1. hexagonal ZrNbS2Te2 (P-6m2, #187): LDA volume of the unit cell 131.1 Å³, number of atoms in the cell 6
2. triclinic GaCd8Cu15PbSi7Te32 (P1, #1): HSEsol volume of the unit cell 1800 Å³, number of formula units Z 1
3. orthorhombic CrNb5 (Cmmm, #65): PBEsol volume of the unit cell 197.6 Å³, number of atoms in the cell 12, volume per atom 16.46 Å³
4. trigonal In4NPAs2 (P3m1, #156): PET-MAD-S 1.6 (machine-learned potential) volume of the unit cell (8 atoms) 193.7 Å³, volume per atom 24.21 Å³
5. tetragonal GaInTl2Se4 (I-42m, #121): vdW-DF-cx volume of the unit cell (16 atoms) 421.0 Å³, volume per atom 26.31 Å³
6. MgZn2O3 (I4/mmm): r2SCAN-L volume of the unit cell (Z = 2) 116.4 Å³
7. orthorhombic ZnCoZr (Cmcm, #63): PBEsol volume of the unit cell (Z = 4) 178.2 Å³
8. tetragonal BiBa2I (P4/mmm, #123): WC volume of the unit cell 170.0 Å³, number of atoms in the cell 4, volume per atom 42.50 Å³
9. tetragonal Re2NbZr (P4/mmm, #123): PET-OMAD-S (machine-learned potential) volume of the unit cell (Z = 1) 66.46 Å³, volume per atom 16.61 Å³
10. rhombohedral Ge2BiSbSe5 (R3m, #160): LDA volume of the unit cell (hexagonal axes, 27 atoms) 664.1 Å³
11. Ta7V2O9 (P2/m): PBE volume of the unit cell 219.1 Å³, number of formula units Z 1, volume per atom 12.17 Å³
12. rhombohedral GaIn3Cd2O8 (R-3m, #166): PBE volume of the unit cell (hexagonal axes, 42 atoms) 576.7 Å³